Calculated properties

| compound | space group | case | method | longest O bond length in the first coordination shell [Å] | relative change in the (100) interplanar spacing [%] |
|---|---|---|---|---|---|
| monoclinic SnMg3Si2O8 | #12 | -2% biaxial strain in the (100) plane | HSE06 | 1.657 | 3.101 |